Simulation summary

ScGaSiO5 [P-1] was studied in DFT-r2SCAN, where its unit-cell volume equals 345.9 Å³ and its number of formula units Z equals 4.

FeOs3In12 [Amm2] was studied in DFT-PBEsol, where its cell volume V equals 694.9 Å³ and its number of atoms in the cell equals 32.

Within DFT (LDA), Ta2Nb3CN4 [P3m1] is found to have a unit cell volume (Z = 1) of 106.1 Å³ and a volume per atom of 10.61 Å³.

Within DFT-r2SCAN, HfTaSi2CGe3 [Cm] is found to have a unit cell volume of 293.9 Å³ and a number of formula units Z of 2.

Within r²SCAN+U, La2CoAlO6 [R-3] is found to have a cell volume V (hexagonal axes) of 327.9 Å³, a number of atoms in the cell of 30 and a volume per atom of 10.93 Å³.

Within MACE-MPA-0 (machine-learned potential), ordered Sn0.125Si0.875 [R3] is found to have a unit-cell volume (hexagonal axes, 24 atoms) of 477.6 Å³.

NiPdAs [P-62m] was studied in DFT-PBE, where its unit cell volume equals 128.6 Å³ and its number of formula units Z equals 3.

Within r²SCAN+rVV10, NaMgVO4 [R-3] is found to have a volume of the unit cell (hexagonal axes) of 570.8 Å³, a number of atoms in the cell of 42 and a volume per atom of 13.59 Å³.

Pd4Pt5Cu2 [C2/m] was studied in DFT-r2SCAN, where its unit cell volume equals 319.4 Å³ and its number of atoms in the cell equals 22.

Within DFT-PBE, rock-salt PbSe [Fm-3m] is found to have a unit cell volume (8 atoms) of 240.8 Å³.

In3PAsBi [Imm2] was studied in DFT-PBEsol, where its unit cell volume (Z = 2) equals 362.0 Å³.

Sr2HfO4 [Pbam] was studied in DFT-HSE06, where its cell volume equals 207.6 Å³ and its number of atoms in the cell equals 14.

Hg2CdTe3 [P-3m1] was studied in DFT-PBEsol, where its cell volume equals 162.1 Å³ and its number of atoms in the cell equals 6.

CaSr3O8 [R-3] was studied in SevenNet-l3i5 (machine-learned potential), where its unit cell volume (hexagonal axes) equals 557.4 Å³, its number of formula units Z equals 3 and its volume per atom equals 15.48 Å³.

GeSiC2 [R3m] was studied in DFT-r2SCAN, where its volume of the unit cell (hexagonal axes) equals 139.2 Å³ and its number of formula units Z equals 3.

Within LDA+SOC, bcc Nb is found to have a conventional cell volume (2 atoms) of 34.35 Å³.

Within rVV10, C9H7N3OS [P-1] is found to have a unit-cell volume (42 atoms) of 436.9 Å³.

Lu2C [R-3m] was studied in MS0, where its unit-cell volume (hexagonal axes, 9 atoms) equals 183.7 Å³ and its volume per atom equals 20.41 Å³.

Within DFT-r2SCAN, AgCuIn2Te4 [I-4] is found to have a volume of the conventional unit cell (Z = 2) of 514.3 Å³.

VMn2 [I4/mmm] was studied in DFT (LDA), where its unit cell volume (6 atoms) equals 64.89 Å³.

Within PET-OMAD-S (machine-learned potential), MgIn2GeN4 [I-42m] is found to have a unit cell volume (Z = 2) of 217.4 Å³ and a volume per atom of 13.59 Å³.

PtRh3Cu2Al10 [Amm2] was studied in DFT-r2SCAN, where its unit-cell volume equals 444.9 Å³ and its number of atoms in the cell equals 32.

Sc3Ru2Zn [P4/mmm] was studied in HISS, where its unit cell volume (6 atoms) equals 103.4 Å³.

Within DFT-PBEsol, HfPtSi [Pnma] is found to have a unit cell volume (12 atoms) of 189.0 Å³ and a volume per atom of 15.75 Å³.